DFT results

triclinic PdSi3P2 [P1], mobile electrons
functional: HSE06 with spin–orbit coupling
highest power factor over relaxation time (with a coefficient of at least 100 microvolt per K, 300 K): 3.3 ×10¹⁰ W/(m K² s)
highest power factor over relaxation time (with a coefficient of at least 100 microvolt per K, 600 K): 12 ×10¹⁰ W/(m K² s)

rhombohedral SrGeF6 [R-3], mobile electrons
functional: HSE06 with spin–orbit coupling
highest power factor over relaxation time (300 K): 3.2 ×10¹⁰ W/(m K² s)
highest power factor over relaxation time (600 K): 9.0 ×10¹⁰ W/(m K² s)
highest power factor over relaxation time (900 K): 16 ×10¹⁰ W/(m K² s)

CaHfO3 [R-3c], electrons
functional: r2SCAN with spin–orbit coupling
highest power factor over relaxation time (with a coefficient of at least 100 microvolt per K, 300 K): 3.4 ×10¹⁰ W/(m K² s)
highest power factor over relaxation time (with a coefficient of at least 100 microvolt per K, 600 K): 23 ×10¹⁰ W/(m K² s)

orthorhombic Ag2CdGeTe2Se2 [Fmm2], mobile electrons
functional: HSE06 with spin–orbit coupling
highest power factor over relaxation time (with a coefficient of at least 100 microvolt per K, 300 K): 1.0 ×10¹⁰ W/(m K² s)
highest power factor over relaxation time (with a coefficient of at least 100 microvolt per K, 600 K): 3.7 ×10¹⁰ W/(m K² s)
highest power factor over relaxation time (with a coefficient of at least 100 microvolt per K, 900 K): 16 ×10¹⁰ W/(m K² s)

CuCo4GaS8 [F-43m], electrons
functional: HSE06 with spin–orbit coupling
highest power factor over relaxation time (300 K): 32 ×10¹⁰ W/(m K² s)
highest power factor over relaxation time (600 K): 82 ×10¹⁰ W/(m K² s)
highest power factor over relaxation time (900 K): 120 ×10¹⁰ W/(m K² s)

Ga2TaSbO8 [Cmmm], electrons
functional: r2SCAN with spin–orbit coupling
highest power factor over relaxation time (with a coefficient of at least 100 microvolt per K, 300 K): 7.6 ×10¹⁰ W/(m K² s)

tetragonal ZnBeSe2 [I-42d], hole carriers
functional: HSE06 with spin–orbit coupling
highest power factor over relaxation time (with a coefficient of at least 100 microvolt per K, 600 K): 24 ×10¹⁰ W/(m K² s)

monoclinic Ag2ZrTe3 [C2/m], mobile electrons
functional: HSE06 with spin–orbit coupling
highest power factor over relaxation time (300 K): 11 ×10¹⁰ W/(m K² s)
highest power factor over relaxation time (600 K): 18 ×10¹⁰ W/(m K² s)
highest power factor over relaxation time (900 K): 23 ×10¹⁰ W/(m K² s)

Sr2ZnO3 [Pnma], holes
functional: r2SCAN with spin–orbit coupling
highest power factor over relaxation time (300 K): 9.4 ×10¹⁰ W/(m K² s)
highest power factor over relaxation time (900 K): 21 ×10¹⁰ W/(m K² s)

rhombohedral BaTa2O3(PO4)2 [R-3m], mobile electrons
functional: HSE06 with spin–orbit coupling
highest power factor over relaxation time (300 K): 11 ×10¹⁰ W/(m K² s)
highest power factor over relaxation time (600 K): 33 ×10¹⁰ W/(m K² s)
highest power factor over relaxation time (900 K): 53 ×10¹⁰ W/(m K² s)

ZnIn2SeS3 [P2/m], electrons
functional: HSE06 with spin–orbit coupling
highest power factor over relaxation time (300 K): 6.7 ×10¹⁰ W/(m K² s)
highest power factor over relaxation time (600 K): 21 ×10¹⁰ W/(m K² s)
highest power factor over relaxation time (900 K): 37 ×10¹⁰ W/(m K² s)

monoclinic PdSnSe3 [C2/m], mobile electrons
functional: HSE06 with spin–orbit coupling
highest power factor over relaxation time (300 K): 6.0 ×10¹⁰ W/(m K² s)
highest power factor over relaxation time (600 K): 20 ×10¹⁰ W/(m K² s)
highest power factor over relaxation time (900 K): 37 ×10¹⁰ W/(m K² s)

monoclinic InGaAl2O6 [C2/c], mobile electrons
functional: r2SCAN with spin–orbit coupling
highest power factor over relaxation time (300 K): 2.4 ×10¹⁰ W/(m K² s)
highest power factor over relaxation time (600 K): 6.7 ×10¹⁰ W/(m K² s)
highest power factor over relaxation time (900 K): 12 ×10¹⁰ W/(m K² s)

Hf2Pd2AlBi [I-42d], electrons
functional: HSE06 with spin–orbit coupling
highest power factor over relaxation time (with a coefficient of at least 100 microvolt per K, 300 K): 9.8 ×10¹⁰ W/(m K² s)

brannerite CdV2O6, hole carriers
functional: r2SCAN with spin–orbit coupling
highest power factor over relaxation time (300 K): 16 ×10¹⁰ W/(m K² s)
highest power factor over relaxation time (600 K): 38 ×10¹⁰ W/(m K² s)
highest power factor over relaxation time (900 K): 50 ×10¹⁰ W/(m K² s)

Sr2(CN2)Cl2 [C2/m], electrons
functional: r2SCAN with spin–orbit coupling
highest power factor over relaxation time (with a coefficient of at least 100 microvolt per K, 300 K): 2.9 ×10¹⁰ W/(m K² s)
highest power factor over relaxation time (with a coefficient of at least 100 microvolt per K, 600 K): 20 ×10¹⁰ W/(m K² s)

cubic Cs2PdF6 [Fm-3m], mobile electrons
functional: r2SCAN with spin–orbit coupling
remark: The electrons are so heavy that they may hop rather than move in bands, which the calculation assumes
highest power factor over relaxation time (300 K): 11 ×10¹⁰ W/(m K² s)
highest power factor over relaxation time (600 K): 11 ×10¹⁰ W/(m K² s)
highest power factor over relaxation time (900 K): 9.0 ×10¹⁰ W/(m K² s)

YP5 [P21/m], electrons
functional: r2SCAN with spin–orbit coupling
remark: The undoped crystal's own electrons and holes change the coefficient by 10 μV/K or more up to 10¹⁹ per cm³ at 600 K and up to 10¹⁹ at 900 K, and the second set's often at heavier doping and lower temperature too. Those values hang on the gap, and on giving electrons and holes the same relaxation time. r2SCAN usually makes a gap too narrow. HSE06 gives these bands a gap of 0.70 eV
highest power factor over relaxation time (with a coefficient of at least 100 microvolt per K, 600 K): 10 ×10¹⁰ W/(m K² s)

rhombohedral CaGe(BO3)2 [R-3], hole carriers
functional: r2SCAN with spin–orbit coupling
highest power factor over relaxation time (300 K): 24 ×10¹⁰ W/(m K² s)
highest power factor over relaxation time (600 K): 31 ×10¹⁰ W/(m K² s)
highest power factor over relaxation time (900 K): 31 ×10¹⁰ W/(m K² s)

C2H6BiN9OS [P-1], electrons
functional: HSE06 with spin–orbit coupling
highest power factor over relaxation time (300 K): 7.2 ×10¹⁰ W/(m K² s)
highest power factor over relaxation time (600 K): 6.8 ×10¹⁰ W/(m K² s)
highest power factor over relaxation time (900 K): 6.3 ×10¹⁰ W/(m K² s)

antiperovskite Sm3AlC, hole carriers
functional: r2SCAN with spin–orbit coupling
remark: The undoped crystal's own electrons and holes change the coefficient by 10 μV/K or more up to 10²⁰ per cm³ at 300 K, up to 10²¹ at 600 K and up to 10²¹ at 900 K, and the second set's often at heavier doping and lower temperature too. Those values hang on the overlap, and on giving electrons and holes the same relaxation time. r2SCAN can close a real gap
highest power factor over relaxation time (300 K): 14 ×10¹⁰ W/(m K² s)
highest power factor over relaxation time (600 K): 32 ×10¹⁰ W/(m K² s)
highest power factor over relaxation time (900 K): 32 ×10¹⁰ W/(m K² s)

monoclinic CuCdAlTe3 [Cm], mobile electrons
functional: HSE06 with spin–orbit coupling
highest power factor over relaxation time (with a coefficient of at least 100 microvolt per K, 300 K): 1.7 ×10¹⁰ W/(m K² s)

tetragonal KTlCl4 [I4_1/a], hole carriers
functional: r2SCAN with spin–orbit coupling
remark: The holes are so heavy that they may hop rather than move in bands, which the calculation assumes
highest power factor over relaxation time (300 K): 10 ×10¹⁰ W/(m K² s)
highest power factor over relaxation time (600 K): 13 ×10¹⁰ W/(m K² s)
highest power factor over relaxation time (900 K): 14 ×10¹⁰ W/(m K² s)

BaMgSi [Pnma], electrons
functional: r2SCAN with spin–orbit coupling
remark: The undoped crystal's own electrons and holes change the coefficient by 10 μV/K or more up to 10¹⁸ per cm³ at 300 K, up to 10¹⁹ at 600 K and up to 10²⁰ at 900 K, and the second set's often at heavier doping and lower temperature too. Those values, of which some even have their sign reversed, hang on the gap, and on giving electrons and holes the same relaxation time. r2SCAN usually makes a gap too narrow. HSE06 gives these bands a gap of 0.37 eV
highest power factor over relaxation time (with a coefficient of at least 100 microvolt per K, 300 K): 6.7 ×10¹⁰ W/(m K² s)

greenockite (CdS), mobile electrons
functional: r2SCAN with spin–orbit coupling
highest power factor over relaxation time (300 K): 1.6 ×10¹⁰ W/(m K² s)
highest power factor over relaxation time (600 K): 4.4 ×10¹⁰ W/(m K² s)
highest power factor over relaxation time (900 K): 8.0 ×10¹⁰ W/(m K² s)

davidlloydite (Zn3(AsO4)2·4H2O), mobile electrons
functional: r2SCAN with spin–orbit coupling
highest power factor over relaxation time (300 K): 2.7 ×10¹⁰ W/(m K² s)
highest power factor over relaxation time (600 K): 7.5 ×10¹⁰ W/(m K² s)
highest power factor over relaxation time (900 K): 13 ×10¹⁰ W/(m K² s)

trigonal Rb2ZrF6 [P-3m1], hole carriers
functional: r2SCAN with spin–orbit coupling
remark: The holes are so heavy that they may hop rather than move in bands, which the calculation assumes
highest power factor over relaxation time (300 K): 12 ×10¹⁰ W/(m K² s)
highest power factor over relaxation time (600 K): 13 ×10¹⁰ W/(m K² s)
highest power factor over relaxation time (900 K): 13 ×10¹⁰ W/(m K² s)

kappa-Al2O3, mobile electrons
functional: HSE06 with spin–orbit coupling
highest power factor over relaxation time (600 K): 7.2 ×10¹⁰ W/(m K² s)
highest power factor over relaxation time (900 K): 13 ×10¹⁰ W/(m K² s)

anti-Ruddlesden-Popper Sr4P2O [I4/mmm], hole carriers
functional: r2SCAN with spin–orbit coupling
highest power factor over relaxation time (300 K): 14 ×10¹⁰ W/(m K² s)
highest power factor over relaxation time (600 K): 35 ×10¹⁰ W/(m K² s)
highest power factor over relaxation time (900 K): 50 ×10¹⁰ W/(m K² s)

PbSe [Cmcm], holes
functional: HSE06 with spin–orbit coupling
highest power factor over relaxation time (300 K): 19 ×10¹⁰ W/(m K² s)
highest power factor over relaxation time (600 K): 48 ×10¹⁰ W/(m K² s)
highest power factor over relaxation time (900 K): 92 ×10¹⁰ W/(m K² s)

tetragonal MgHgSi2P4 [I-4], mobile electrons
functional: HSE06 with spin–orbit coupling
highest power factor over relaxation time (300 K): 13 ×10¹⁰ W/(m K² s)
highest power factor over relaxation time (600 K): 41 ×10¹⁰ W/(m K² s)
highest power factor over relaxation time (900 K): 77 ×10¹⁰ W/(m K² s)

rhombohedral SnP2S6 [R3], mobile electrons
functional: HSE06 with spin–orbit coupling
highest power factor over relaxation time (with a coefficient of at least 100 microvolt per K, 300 K): 12 ×10¹⁰ W/(m K² s)